Calculated properties

Formula & Symmetry & Case & Method & Remark & Interaction energy of the pair (negative for attraction) [eV] \\
\hline
Pt3Cu16Au2Zn3 & P1 & middle pair & DFT-PBEsol & doubtful: the reference from which the result counts may be unsound & -0.096 \\
Ni$_7$AgB$_4$ & Immm & closely spaced dopants & CHGNet 0.3.0 (machine-learned potential) & - & 0.057 \\